DFT results

According to r²SCAN, TiPdAuIn (F-43m) has an energy above hull (E<sub>hull</sub>) of 63 meV atom⁻¹, an energy of cohesion of 4.14 eV per atom, a density of states at the Fermi energy of 0.56 per eV per atom, a γ<sub>bare</sub> of 5.28 mJ/(mol K²), a D<sub>calc</sub> of 11.26 g/cm³ and a heat of formation with spin-orbit effects included of -0.499 eV per atom.
According to PBEsol+DMFT, Cu<sub>3</sub>AlS<sub>4</sub> (I-42m) (uniaxial strain ε = +2.25% along [001]) has a γ of 14.336 mJ/(mol K²).